Holes in HgZnSe2 in No. 122 was studied in HSE06 + spin-orbit coupling, where its Seebeck coefficient at 900 K (doping 1e+18 per cm³) equals 624 μV/K, its Seebeck coefficient at 900 K (doping 1e+19 per cm³) equals 459 μV/K, its Seebeck coefficient at 900 K (doping 1e+20 per cm³) equals 269 μV/K and its Seebeck coefficient at 900 K (doping 1e+21 per cm³) equals 122 μV/K.